Simulation summary

Li2ZrN2 (P-3m1), +1.6% biaxial strain in the (0001) plane
functional: DFT (PBE)
calculated smallest direct gap: 2.539 eV

Si (P6₂22, no. 180)
functional: DFT (r2SCAN)
density: 2.59 g/cm³
energy above competing phases: 247 meV/atom
cohesive energy: 4.42 eV/atom
experiment: Si (Fd-3m): cohesive energy = 4.64 eV per atom (at 0 K); Si (diamond type, Fd-3m): density = 2.33 g/cm³

Rb₂AgAuI₆ (rubidium silver gold iodide) (I4/mmm, no. 139)
functional: r2SCAN+rVV10
density: 5.18 g/cm³
energy above competing phases: 15 meV/atom
cohesive energy: 2.51 eV/atom

HfNiSi₂ (hafnium nickel silicide) (Pmm2, no. 25)
functional: DFT (PBEsol)
longest distance from Si to its first shell of neighbours: 3.018 Å

Ti-Ag compound TiAg₃ (P4/mmm, no. 123)
functional: DFT-LDA
density of states within about 0.2 eV of the Fermi level: 0.836 states/eV per atom
mean Fermi velocity: 3.710 10⁵ m/s

KRuF6 (R-3m)
functional: HSE06@PBE
largest spin moment on one atom: 2.111 μB

Rb₂Te (rubidium telluride) (P6₃/mmc, no. 194)
functional: r2SCAN+rVV10
magnetic moment: 0.00 μB per atom

half-Heusler ScAuSn
functional: PET-OMAD-S (machine-learned potential)
formation energy: -0.83 eV per atom